{"formula": "theta-Fe3C", "xc": "RPBE", "total spin moment [μB/formula unit]": 5.79}
{"formula": "zinc-blende BAs", "xc": "r2SCAN", "net magnetisation [μB per formula unit]": 0.00}
{"formula": "Sn2CuSr", "sg": "Cmcm", "xc": "r2SCAN", "total spin moment [μB per formula unit]": 0.00}
{"formula": "Cu3AsS4", "sg": "Pmn2_1", "xc": "r²SCANh", "total magnetic moment [μB/formula unit]": 0.00}